Calculated properties

Crystal, Symmetry, System, Theory, Remark, Result
Zn4TeSe3, P-43m, Fe on Zn's site, r²SCAN+rVV10 with HSE06 band edges, -, zero-phonon line energy E_ZPL for capture of an electron by the defect with charge +1 1.55 eV; Franck-Condon shift dFC for capture of an electron by a center of charge +1 0.17 eV; avg. phonon energy (e⁻ capture at q = +1) 23 meV; lower limit of the Huang-Rhys parameter for electron capture at q = +1 7.3; classical barrier for electron capture by multiphonon emission at a center of charge +1 2.80 eV; luminescence peak if a centre of charge +1 captures an electron radiatively 1.38 eV
MgMo2O5, #63, 600 K, r²SCAN+U, -, lattice thermal conductivity along the a axis 3.9 W/m-K; b-direction phonon thermal conductivity kph 3.0 W/m-K; κ_lat (c axis) 3.4 W/m-K
Pb2Ti3O8, #12, -, DD-r²SCANH with spin-orbit coupling, -, computed band gap 3.26 eV
B2 TiRe (111) with a TaN (10-11) [P-6m2] overlayer, -, -, r²SCAN+rVV10, -, work of separation (WoS) 5.16 J m⁻²; shortest distance across the interface 2.06 angstrom; junction contact potential -0.08 eV
SrCuMgF6, #15, -, r²SCAN+U, -, mean Sr Bader volume 17.6 Å3; mean Cu Bader volume 8.8 Å3; mean Mg Bader volume 4.4 Å3; mean F Bader volume 15.6 Å3
(021) MnF5 surface, #4, "terminated by F (out of MnF4) over a half-occupied layer of F, a half-occupied layer of F, Mn (out of MnF), a half-occupied layer of F and F, from the bulk band edges", r²SCAN+rVV10, "The electron affinity lies outside the usual range, so it may be wrong", surface ionization potential (IP) 9.88 eV
Bi3In5O12, I41cd, no spin, r²SCANh, -, mean atomic volume 14.8 Å^3/atom
Mg3CdF8, #65, +3% equibiaxial strain in (100), GGA-PBEsol, doubtful, hole effective mass (harmonic mean over directions) 1.865 m_0
o-zirconium(IV) nitride, -, "substitutional carbon impurity at the nitrogen site (C(N)), Wyckoff position 4c at (0.36, 0.25, 0.48)", r²SCAN with HSE06 band edges, -, (3+/-) thermodynamic transition level above the valence band edge 0.49 eV; (3+/-) thermodynamic transition level below the conduction band edge 1.49 eV
Ra3SrCa2Mo2O12, #115, -, r²SCAN, -, me* 0.95 m_0
K2Mn3O7, #2, -, r²SCAN, -, mean atomic volume 12.9 Å^3/atom
BaNiSn6, R-3m, -, r²SCAN, "metallic, and in good metals electrons carry most of the heat", B/G ratio 2.44; P-wave velocity VP 3.55 km/s; transverse acoustic velocity 1.83 km/s; average sound velocity 2.04 km/s; Debye temp. 200 K; minimum lattice thermal conductivity 0.43 W/m-K
Mg4RhAu, #12, -, r²SCAN, -, Rh 4d partial density of states at the Fermi level per eV per Rh atom 0.41; Au 5d partial density of states at the Fermi level per eV per Au atom 0.052
Sr2NpPuO6, #14, -, r²SCAN, -, computed smallest valence-to-conduction band separation at the same k-point 0.58 eV; computed band gap with SOC 0.57 eV
Ti2ReIr2CoAl2, P-4m2, -, r²SCAN, -, mean atomic volume 13.9 Å^3/atom
Nb3AsTe3, #176, -, r²SCAN, -, vibrational contribution to the free energy at 50 K 29 meV atom⁻¹; vibrational contribution to the free energy at 100 K 25 meV atom⁻¹; vibrational contribution to the free energy at 200 K 5 meV atom⁻¹; vibrational contribution to the free energy at 298 K -26 meV atom⁻¹; vibrational contribution to the free energy at 600 K -164 meV atom⁻¹; vibrational contribution to the free energy at 1000 K -407 meV atom⁻¹
In2TaO5, #71, -, r²SCAN, -, formation energy -2.12 eV per atom
CaAgGa4, Cmcm, -, r²SCAN, -, mean net atomic charge of Ca from Bader analysis 1.37 e; mean net atomic charge of Ag from Bader analysis -0.66 e; mean net atomic charge of Ga from Bader analysis -0.18 e
Sr2ZnBiP, #11, -, r²SCAN+SOC, "The undoped crystal's own electrons and holes change the coefficient by 10 μV/K or more up to 10¹⁸ per cm³ at 600 K and up to 10¹⁹ at 900 K, and the second set's often at heavier doping and lower temperature too. Those values hang on the gap, and on giving electrons and holes the same relaxation time. r2SCAN usually makes a gap too narrow", intrinsic thermopower at room temperature with a scattering rate proportional to the density of states 756 μV/K; intrinsic thermopower at 600 K with a scattering rate proportional to the density of states 381 μV/K; intrinsic thermopower at 900 K with a scattering rate proportional to the density of states 256 μV/K
Y2AgGa2, #127, -, r²SCAN, -, imaginary dielectric function ε2 (interband only) at 3 eV 9.5; imaginary dielectric function ε2 (interband only) at 5 eV 8.8
BaCa2LaRu, #123, -, r²SCAN, -, size of the Ca NMR quadrupolar coupling CQ 4.88 MHz; highest nuclear quadrupole resonance frequency of calcium 1.04 MHz; principal EFG component Vzz at the La site 18.8 ×10²¹ V/m²; asymmetry parameter η of the La EFG tensor 0.00; size of the La NMR quadrupolar coupling CQ 93.6 MHz; highest nuclear quadrupole resonance frequency of lanthanum 20.0 MHz
Tl2SrI8, #12, -, r²SCAN+rVV10, -, shortest Tl–I distance 2.75 angstrom; shortest Sr–I distance 3.28 angstrom
CdGeBr4, C2/m, -, LC-ωPBE, "doubtful: the step to a band edge, which was taken from another method's bands, may not hold here", computed band gap 8.01 eV
CrMnAlC, #164, -, r²SCAN+SOC, -, spin magnetization 0.68 T